Simulation summary

Electrons in La<sub>2</sub>SnO<sub>5</sub> in Pbam, No. 55 was studied in HSE06 + SOC, where its maximum PF/τ at 300 K equals 3.7 ×10¹⁰ W/(m K² s), its maximum PF/τ at 600 K equals 13 ×10¹⁰ W/(m K² s) and its maximum PF/τ at 900 K equals 24 ×10¹⁰ W/(m K² s). Experiment gives Ba3CoTa2O9 (P-3m1) a static permittivity of 25 (perovskite, ceramic, microwave, 7 GHz). Within r2SCAN+U and HSE06, triple perovskite Ba<sub>3</sub>CoTa<sub>2</sub>O<sub>9</sub> is found to have an ε(0) of 28.3. ScPuO4 in R-3m was studied in r2SCAN+U, where its ΔE<sub>f</sub> equals -3.39 eV atom⁻¹. Within r²SCAN, Sr2Rh7P6 in P-421m is found to have a reflectance at a wavelength of 450 nm of 50 %, a reflectance at a wavelength of 550 nm of 51 %, a reflectance at a wavelength of 633 nm of 51 % and a reflectance at a wavelength of 650 nm of 51 %. Within r2SCAN+rVV10, Ta<sub>2</sub>Te<sub>3</sub> in P2<sub>1</sub>/m, No. 11 is found to have an interband contribution to ε<sub>2</sub> at 3 eV of 11 and an interband contribution to ε<sub>2</sub> at 5 eV of 12. When Cs2Cd3Te4 (Ibam) is measured, the band gap is 2.45 eV (direct). Cs<sub>2</sub>Cd<sub>3</sub>Te<sub>4</sub> in Ibam, No. 72 (based on the r²SCAN-rVV10 crystal structure) was studied in DD-r2SCANH with spin-orbit coupling, where its theoretical direct band gap equals 2.84 eV. Rb4Mg2PbSn in Amm2 was studied in r²SCAN, where its magnesium electric field gradient (V<sub>zz</sub>) equals -3.86 ×10²¹ V/m², its (V<sub>xx</sub> − V<sub>yy</sub>)/V<sub>zz</sub> at the Mg site equals 0.11, its modulus of the magnesium nuclear quadrupole coupling e²Qq/h equals 18.6 MHz, its frequency of the uppermost Mg NQR line equals 5.55 MHz, its lead electric field gradient (V<sub>zz</sub>) equals 8.73 ×10²¹ V/m² and its (V<sub>xx</sub> − V<sub>yy</sub>)/V<sub>zz</sub> at the Pb site equals 0.46. Within r2SCAN+rVV10, the (201) surface of In3Se2S2 in C2/m (ending in half a plane of In over Se) is found to have a surface energy γ of 0.29 J/m^2.